hybrid DFT (HSE06) run on non-crystalline Al₂₅Hf₁₂.₅O₆₂.₅, Ba_Al center, mean across sites (remark: this method missed its lab check; a learned potential made the glass; only 1 of 6 sites gave a value) finished: vertical CTL (-1 → 0) vs. VBM = -0.01 eV, vertical trap depth below the conduction band edge for q = -1 → 0 = 5.54 eV
hybrid DFT (HSE06) run on non-crystalline Hf₁₈.₁₈N₁₈.₁₈O₄₅.₄₅Si₁₈.₁₈, Oᵢ center, mean across sites (remark: this method missed its lab check in oxides; a learned potential made the glass) finished: vertical CTL (+1 → 0) vs. VBM = 2.67 eV, vertical trap depth below the conduction band edge for q = +1 → 0 = 1.67 eV, vertical CTL (-1 → -2) vs. VBM = 3.08 eV, vertical trap depth below the conduction band edge for q = -1 → -2 = 1.19 eV